We ran r²SCAN on monoclinic ThBaNa2F8 (C2, monoclinic) and found that its formation energy from the elements is -3.91 eV/atom. We ran r²SCAN on monoclinic ordered Ba0.5Sr0.5O2 (C2/m, monoclinic) and found that its formation energy from the elements is -2.08 eV/atom. We ran r2SCAN+SOC on monoclinic BiLaRbKSe4 (P2/m, monoclinic) and found that its formation energy from the elements is -1.46 eV/atom. When tetragonal AuFeLa2N (P4/mmm, tetragonal) is calculated with r²SCAN, the formation energy from the elements is -0.88 eV/atom. We ran optB88-vdW on orthorhombic SnCaBaO4 (Cmcm, orthorhombic) (remark: doubtful: it includes the strain energy of another functional's geometry) and found that its formation energy from the elements is -2.61 eV/atom. We ran optB88-vdW on monoclinic Ru2Ge3 (C2/c, monoclinic) (remark: doubtful: it includes the strain energy of another functional's geometry) and found that its formation energy from the elements is -0.11 eV/atom. We ran r2SCAN+rVV10 on TmAgTe2 (P-3m1) and found that its formation energy from the elements is -1.04 eV/atom. We ran r²SCAN on cubic Co4MgY (F-43m, cubic) and found that its formation energy from the elements is -0.07 eV/atom. When rhombohedral ordered MgSe0.6Te0.4 (R3m, rhombohedral) is calculated with MACE-MPA-0 (machine-learned potential), the formation energy from the elements is -1.10 eV/atom. We ran PET-MAD-S 1.6 (machine-learned potential) on orthorhombic Ag2SrSiTe4 (I222, orthorhombic) and found that its formation energy from the elements is -0.60 eV/atom. When Pb6S5Se (C2/m) is calculated with LDA (remark: doubtful: it includes the strain energy of another functional's geometry), the formation energy from the elements is -0.58 eV/atom. When tetragonal Rh4MgCa2P3 (P-4m2, tetragonal) is calculated with r²SCAN, the formation energy from the elements is -0.97 eV/atom. When LaAuInGa2 (Imm2) is calculated with r²SCAN, the formation energy from the elements is -0.68 eV/atom. When orthorhombic Co5MoTa6 (Immm, orthorhombic) is calculated with PBEsol (remark: not the ground state), the formation energy from the elements is -0.11 eV/atom. When orthorhombic RuGaO4 (P2_12_12, orthorhombic) is calculated with HSE06, the formation energy from the elements is -1.30 eV/atom. We ran r2SCAN+U+rVV10 on Ni2ZrRuCl12 (Pc) and found that its formation energy from the elements is -1.24 eV/atom.